Calculated properties

r2SCAN+rVV10 run on Rb₃KTl₂Br₆ (C2/m) finished: nearest neighbours (K–Br) = 3.29 Å, nearest neighbours (Tl–Br) = 3.33 Å, nearest neighbours (Rb–Br) = 3.39 Å